Calculated properties

At the a learned potential, harmonic, at constant volume, without any electrons' part, on a structure that the potential relaxed and DFT didn't level, V2AlC MAX phase [P63/mmc] (element: C) shows a lattice specific heat C_v at 298 K (harmonic phonons, ML potential) of 75.2 J/(mol K).